Simulation summary

With MEAM (force field), we obtain for rock-salt NbC (Fm-3m) a volume of the conventional unit cell of 94.82 Å³ and a number of formula units Z of 4.
With EAM (force field), we obtain for WMo3 (P2/m) a volume of the conventional unit cell of 63.00 Å³, a number of formula units Z of 1 and a volume per atom of 15.75 Å³.
Calculations on LaCoP (I4_1md) with r2SCAN+SOC yield a volume of the conventional unit cell of 225.6 Å³, a number of formula units Z of 4 and a volume per atom of 18.80 Å³.
With r2SCAN+U+rVV10, we obtain for NaMnPO4·3H2O (P3) a volume of the conventional unit cell of 133.1 Å³ and a number of formula units Z of 1.
Calculations on ordered In0.5Al0.5P0.5As0.5 (R3m) with SCAN+rVV10 yield a volume of the conventional unit cell (hexagonal axes, 12 atoms) of 287.7 Å³ and a volume per atom of 23.98 Å³.
With r2SCAN meta-GGA, we obtain for Ba4Mn2TaSbO11F (Cm) a volume of the conventional unit cell (Z = 2) of 550.0 Å³.
With r2SCAN meta-GGA, we obtain for Ba2YF7 (Immm) a volume of the conventional unit cell of 311.6 Å³ and a number of formula units Z of 2.
With r2SCAN+rVV10, we obtain for TlNbOI4 (C2) a volume of the conventional unit cell (14 atoms) of 451.9 Å³.